First-principles data

Sn4PtS8Se2 in Cm | r2SCAN+D3(BJ) | cell volume (Z = 2): 691.7 Å³ | volume per atom: 23.06 Å³
monoclinic InAl₄Sb₄P in Cm, #8 | DFT (r2SCAN) | volume of the unit cell: 567.3 Å³ | number of atoms in the cell: 20 | volume per atom: 28.36 Å³